Calculated properties

compound & symmetry & system & theory & remark & result \\
\hline
T2-Al$_{2}$MgC$_{2}$ & - & N at the C position, Δμ at the growth limit of lowest defect ΔH$_{f}$ & r2SCAN with HSE06 band edges & - & defect formation energy of the +1 charge state for E$_{F}$ at the valence band edge -0.40 eV; defect formation energy of the 0 charge state for E$_{F}$ at the valence band edge 2.08 eV; defect formation energy of the -1 charge state for E$_{F}$ at the valence band edge 5.18 eV \\
Sr2MgH6 & P-3m1 & Li on Mg's site, in equilibrium with the phases into which the crystal would decompose & r2SCAN with HSE06 band edges & - & defect formation energy of the +1 charge state for E$_{F}$ at the valence band edge 0.16 eV; defect formation energy of the -1 charge state for E$_{F}$ at the valence band edge 3.09 eV \\
GaCuTeSe & Cc, monoclinic & Mg at the Ga position, Δμ at the growth limit of lowest defect ΔH$_{f}$ & r2SCAN+rVV10 with HSE06 band edges & - & defect formation energy of the 0 charge state for E$_{F}$ at the valence band edge 0.95 eV; defect formation energy of the -1 charge state for E$_{F}$ at the valence band edge 0.99 eV \\
10H-SiC & P3m1, trigonal & interstitial H atom, Δμ at the growth limit of lowest defect ΔH$_{f}$ & r2SCAN with HSE06 band edges & - & defect formation energy of the +1 charge state for E$_{F}$ at the valence band edge 1.28 eV; defect formation energy of the 0 charge state for E$_{F}$ at the valence band edge 3.73 eV; defect formation energy of the -1 charge state for E$_{F}$ at the valence band edge 4.97 eV \\
Cd2GeSiAs4 & I-4 & Al on Ge's site, in the growth that favours it most & r2SCAN+rVV10 with HSE06 band edges & - & defect formation energy of the 0 charge state for E$_{F}$ at the valence band edge 0.62 eV; defect formation energy of the -1 charge state for E$_{F}$ at the valence band edge 0.64 eV \\
InTe & R3m, rhombohedral & I at the Te position, 3a site, fractional coordinates 0, 0, 0.49, growth limit where the defect forms most readily & r2SCAN+rVV10 with HSE06 band edges & - & defect formation energy of the +1 charge state for E$_{F}$ at the valence band edge 0.38 eV; defect formation energy of the 0 charge state for E$_{F}$ at the valence band edge 1.19 eV; defect formation energy of the -1 charge state for E$_{F}$ at the valence band edge 1.73 eV \\
Cd$_{2}$AsCl$_{2}$ & P2$_{1}$/c, monoclinic & Se at the Cl position, site 4e, (x, y, z) = (0.42, 0.2, 0.92), μ limit with the lowest defect E$_{form}$ & r2SCAN+rVV10 with HSE06 band edges & - & defect formation energy of the 0 charge state for E$_{F}$ at the valence band edge 1.15 eV; defect formation energy of the -1 charge state for E$_{F}$ at the valence band edge 1.18 eV \\
sinoite (Si$_{2}$ON$_{2}$) & - & As at the O position, Δμ at the growth limit of lowest defect ΔH$_{f}$ & r2SCAN with HSE06 band edges & - & defect formation energy of the 0 charge state for E$_{F}$ at the valence band edge 2.96 eV; defect formation energy of the -1 charge state for E$_{F}$ at the valence band edge 6.20 eV \\
AgRbSe$_{4}$ & P2$_{1}$2$_{1}$2$_{1}$, orthorhombic & N at the Se position, 4a site, fractional coordinates 0.14, 0.36, 0.82, growth limit where the defect forms most readily & r2SCAN+rVV10 with HSE06 band edges & - & defect formation energy of the +1 charge state for E$_{F}$ at the valence band edge 2.91 eV; defect formation energy of the 0 charge state for E$_{F}$ at the valence band edge 3.27 eV; defect formation energy of the -1 charge state for E$_{F}$ at the valence band edge 4.39 eV \\
C$_{12}$H$_{16}$CaK$_{2}$N$_{12}$O$_{16}$ & C2/m, monoclinic & F at the O position, 4i site at (0.11, 0, 0.33), in equilibrium with the host's decomposition products & r2SCAN+rVV10 with HSE06 band edges & - & defect formation energy of the +1 charge state for E$_{F}$ at the valence band edge -2.58 eV; defect formation energy of the 0 charge state for E$_{F}$ at the valence band edge 2.48 eV; defect formation energy of the -1 charge state for E$_{F}$ at the valence band edge 5.63 eV \\
MgCd3Te4 & P-43m & Cd vacancy, in the growth that favours it most & r2SCAN+rVV10 with HSE06 band edges & further charges may be stable & defect formation energy of the +2 charge state for E$_{F}$ at the valence band edge 1.78 eV; defect formation energy of the 0 charge state for E$_{F}$ at the valence band edge 2.26 eV; defect formation energy of the -1 charge state for E$_{F}$ at the valence band edge 2.45 eV; defect formation energy of the -2 charge state for E$_{F}$ at the valence band edge 3.35 eV \\
ZnAs$_{2}$O$_{4}$ & P2$_{1}$/c, monoclinic & Ge at the As position, site 4e, (x, y, z) = (0.01, 0.73, 0.09), μ limit with the lowest defect E$_{form}$ & r2SCAN+rVV10 with HSE06 band edges & - & defect formation energy of the +1 charge state for E$_{F}$ at the valence band edge -0.01 eV; defect formation energy of the 0 charge state for E$_{F}$ at the valence band edge 2.01 eV; defect formation energy of the -1 charge state for E$_{F}$ at the valence band edge 4.06 eV \\
orthorhombic Cs$_{2}$SO$_{4}$ & - & interstitial Li atom, Δμ at the growth limit of lowest defect ΔH$_{f}$ & r2SCAN with HSE06 band edges & further charges may be stable & defect formation energy of the +1 charge state for E$_{F}$ at the valence band edge -2.52 eV; defect formation energy of the 0 charge state for E$_{F}$ at the valence band edge 2.41 eV \\
AgK$_{2}$As$_{3}$Se$_{6}$ & P2$_{1}$/c, monoclinic & Ag antisite on the As site, site 4e, (x, y, z) = (0.28, 0.09, 0.66), μ limit with the lowest defect E$_{form}$ & r2SCAN+rVV10 with HSE06 band edges & - & defect formation energy of the +2 charge state for E$_{F}$ at the valence band edge 1.56 eV; defect formation energy of the +1 charge state for E$_{F}$ at the valence band edge 0.96 eV; defect formation energy of the 0 charge state for E$_{F}$ at the valence band edge 1.07 eV; defect formation energy of the -1 charge state for E$_{F}$ at the valence band edge 1.88 eV; defect formation energy of the -2 charge state for E$_{F}$ at the valence band edge 2.96 eV \\
SiSe$_{2}$ & I$\bar{4}$2d, tetragonal & Se monovacancy, Δμ at the growth limit of lowest defect ΔH$_{f}$ & r2SCAN+rVV10 with HSE06 band edges & - & defect formation energy of the +2 charge state for E$_{F}$ at the valence band edge 0.37 eV; defect formation energy of the +1 charge state for E$_{F}$ at the valence band edge 1.65 eV; defect formation energy of the 0 charge state for E$_{F}$ at the valence band edge 1.49 eV; defect formation energy of the -1 charge state for E$_{F}$ at the valence band edge 3.84 eV; defect formation energy of the -2 charge state for E$_{F}$ at the valence band edge 6.49 eV \\
β-SbO2 & C2/c & O vacancy, site 8f at 0.19 0.45 0.68, in the growth that favours it most & r2SCAN with HSE06 band edges & - & defect formation energy of the +2 charge state for E$_{F}$ at the valence band edge -1.54 eV; defect formation energy of the +1 charge state for E$_{F}$ at the valence band edge 0.21 eV; defect formation energy of the 0 charge state for E$_{F}$ at the valence band edge 1.65 eV; defect formation energy of the -1 charge state for E$_{F}$ at the valence band edge 4.14 eV; defect formation energy of the -2 charge state for E$_{F}$ at the valence band edge 6.76 eV \\
AgZn2AlTe4 & I-42m & Al vacancy, in the growth that favours it most & r2SCAN+rVV10 with HSE06 band edges & further charges may be stable & defect formation energy of the -3 charge state for E$_{F}$ at the valence band edge 4.58 eV \\
In$_{2}$Ca$_{3}$As$_{4}$ & Pnnm, orthorhombic & Ca monovacancy, Wyckoff site 4g, x = 0.28, y = 0.2, z = 0, growth conditions minimizing the defect's E$_{form}$ & r2SCAN+rVV10 with HSE06 band edges & - & defect formation energy of the 0 charge state for E$_{F}$ at the valence band edge 1.80 eV; defect formation energy of the -1 charge state for E$_{F}$ at the valence band edge 1.81 eV; defect formation energy of the -2 charge state for E$_{F}$ at the valence band edge 1.85 eV \\
AlAgTeSe & I2$_{1}$2$_{1}$2$_{1}$, orthorhombic & Te monovacancy, Δμ at the growth limit of lowest defect ΔH$_{f}$ & r2SCAN+rVV10 with HSE06 band edges & further charges may be stable & defect formation energy of the +2 charge state for E$_{F}$ at the valence band edge 1.29 eV; defect formation energy of the +1 charge state for E$_{F}$ at the valence band edge 2.45 eV; defect formation energy of the 0 charge state for E$_{F}$ at the valence band edge 2.31 eV; defect formation energy of the -1 charge state for E$_{F}$ at the valence band edge 3.73 eV; defect formation energy of the -2 charge state for E$_{F}$ at the valence band edge 5.14 eV \\
NaVO2F2 & P21 & interstitial H, in the growth that favours it most & r2SCAN with HSE06 band edges & further charges may be stable & defect formation energy of the +1 charge state for E$_{F}$ at the valence band edge -2.53 eV \\
Mg$_{2}$SiSe$_{4}$ & Pnma, orthorhombic & Mg monovacancy, 4c position, (x, y, z) = (0.23, 0.25, 0.49), growth chemical potentials minimizing the defect's E$_{form}$ & r2SCAN with HSE06 band edges & further charges may be stable & defect formation energy of the +2 charge state for E$_{F}$ at the valence band edge 1.44 eV; defect formation energy of the 0 charge state for E$_{F}$ at the valence band edge 1.97 eV; defect formation energy of the -1 charge state for E$_{F}$ at the valence band edge 2.43 eV; defect formation energy of the -2 charge state for E$_{F}$ at the valence band edge 3.52 eV \\
CdMg$_{3}$Te$_{4}$ & P$\bar{4}$3m, cubic & Al at the Mg position, Δμ at the growth limit of lowest defect ΔH$_{f}$ & r2SCAN+rVV10 with HSE06 band edges & - & defect formation energy of the +1 charge state for E$_{F}$ at the valence band edge -1.33 eV; defect formation energy of the -1 charge state for E$_{F}$ at the valence band edge 3.89 eV \\
MgGaF5 & C2221 & interstitial Ga, in the growth that favours it most & r2SCAN with HSE06 band edges & further charges may be stable & defect formation energy of the +1 charge state for E$_{F}$ at the valence band edge -2.44 eV \\
ferroelectric orthorhombic HfO$_{2}$ & - & interstitial Pd atom, Δμ at the growth limit of lowest defect ΔH$_{f}$ & r2SCAN with HSE06 band edges & further charges may be stable & defect formation energy of the +4 charge state for E$_{F}$ at the valence band edge -2.17 eV; defect formation energy of the +3 charge state for E$_{F}$ at the valence band edge -0.88 eV; defect formation energy of the +2 charge state for E$_{F}$ at the valence band edge 0.23 eV; defect formation energy of the +1 charge state for E$_{F}$ at the valence band edge 2.70 eV; defect formation energy of the 0 charge state for E$_{F}$ at the valence band edge 5.48 eV; defect formation energy of the -1 charge state for E$_{F}$ at the valence band edge 10.32 eV \\
YP$_{5}$O$_{14}$ & C2/c, monoclinic & Y monovacancy, site 4e, (x, y, z) = (0, 0.47, 0.25), μ limit with the lowest defect E$_{form}$ & r2SCAN with HSE06 band edges & - & defect formation energy of the +2 charge state for E$_{F}$ at the valence band edge 4.29 eV; defect formation energy of the +1 charge state for E$_{F}$ at the valence band edge 5.23 eV; defect formation energy of the 0 charge state for E$_{F}$ at the valence band edge 6.57 eV; defect formation energy of the -1 charge state for E$_{F}$ at the valence band edge 8.71 eV; defect formation energy of the -2 charge state for E$_{F}$ at the valence band edge 10.05 eV; defect formation energy of the -3 charge state for E$_{F}$ at the valence band edge 14.30 eV \\
Ti$_{2}$PtBa$_{4}$O$_{10}$ & Cmce, orthorhombic & Tm at the Pt position, Δμ at the growth limit of lowest defect ΔH$_{f}$ & r2SCAN with HSE06 band edges & further charges may be stable & defect formation energy of the -1 charge state for E$_{F}$ at the valence band edge 2.90 eV \\
GaZnAsS & R3m, rhombohedral & O at the As position, Δμ at the growth limit of lowest defect ΔH$_{f}$ & r2SCAN with HSE06 band edges & - & defect formation energy of the +1 charge state for E$_{F}$ at the valence band edge 0.82 eV; defect formation energy of the 0 charge state for E$_{F}$ at the valence band edge 2.52 eV; defect formation energy of the -1 charge state for E$_{F}$ at the valence band edge 3.53 eV; defect formation energy of the -2 charge state for E$_{F}$ at the valence band edge 5.89 eV; defect formation energy of the -3 charge state for E$_{F}$ at the valence band edge 7.57 eV \\
Cu2In2TeS3 & C2 & In on Cu's site, in the growth that favours it most & r2SCAN with HSE06 band edges & further charges may be stable & defect formation energy of the +2 charge state for E$_{F}$ at the valence band edge -0.45 eV; defect formation energy of the +1 charge state for E$_{F}$ at the valence band edge 0.55 eV; defect formation energy of the 0 charge state for E$_{F}$ at the valence band edge 1.25 eV \\
La3CoWO6S3 & P63/m & Mg on La's site, in the growth that favours it most & r2SCAN with HSE06 band edges & further charges may be stable & defect formation energy of the +1 charge state for E$_{F}$ at the valence band edge 2.33 eV; defect formation energy of the 0 charge state for E$_{F}$ at the valence band edge 1.87 eV; defect formation energy of the -1 charge state for E$_{F}$ at the valence band edge 2.47 eV \\
Mg$_{2}$K$_{2}$AsP & P4mm, tetragonal & O at the As position, Δμ at the growth limit of lowest defect ΔH$_{f}$ & r2SCAN+rVV10 with HSE06 band edges & - & defect formation energy of the +1 charge state for E$_{F}$ at the valence band edge 0.41 eV; defect formation energy of the 0 charge state for E$_{F}$ at the valence band edge 2.08 eV; defect formation energy of the -1 charge state for E$_{F}$ at the valence band edge 4.61 eV \\
Cu$_{3}$PSe$_{4}$ & I$\bar{4}$2m, tetragonal & Cu self-interstitial, Δμ at the growth limit of lowest defect ΔH$_{f}$ & r2SCAN with HSE06 band edges & further charges may be stable & defect formation energy of the +1 charge state for E$_{F}$ at the valence band edge 0.78 eV; defect formation energy of the -1 charge state for E$_{F}$ at the valence band edge 2.42 eV; defect formation energy of the -2 charge state for E$_{F}$ at the valence band edge 3.77 eV \\
Al$_{7}$GaO$_{12}$ & R$\bar{3}$, rhombohedral & F at the O position, at (0.0, 0.16, 0.25), Wyckoff 18f, defect E$_{form}$ minimized over allowed chemical potentials & r2SCAN with HSE06 band edges & further charges may be stable & defect formation energy of the +1 charge state for E$_{F}$ at the valence band edge -2.91 eV; defect formation energy of the -1 charge state for E$_{F}$ at the valence band edge 10.54 eV \\